[r2SCAN+rVV10] monoclinic Cl4CsNaZn (space group P2_1/m, no. 11): hole mass along the b-axis = 0.77 m_e, hole effective mass at 7° from the normal to the bc plane = 18 m_e
[r2SCAN+rVV10] orthorhombic CuHo2KSe4 (space group Cmcm, no. 63): hole effective mass along [100] = 0.32 m_e, c-axis hole mass m_h,c = 1.2 m_e, hole mass along the b-axis = 2.5 m_e
[r2SCAN meta-GGA] K2AgNpO6 (space group I4/mmm): hole eff. mass (ab plane) = 2.0 m_e, c-axis hole mass m_h,c = 1.7 m_e
[r2SCAN+U] rhombohedral Lu2NiO6Ti (space group R-3, no. 148): hole eff. mass (ab plane) = 2.6 m_e, c-axis hole mass m_h,c = 2.5 m_e